Calculated properties

formula, symmetry, system, functional, result
orthorhombic Al4Co2TaTi, Pmm2, biaxially strained by +1.5% in the (010) plane, DFT-r2SCAN, longest Al bond length in the first coordination shell 3.010 angstrom; out-of-plane strain ε_⊥ for the (010) orientation -1.174 %
orthorhombic ordered AlAs0.8Sb0.2, Imm2, biaxially strained by +2.4% in the (001) plane, DFT-HSE06, longest Al bond length in the first coordination shell 2.666 angstrom; out-of-plane strain ε_⊥ for the (001) orientation -2.333 %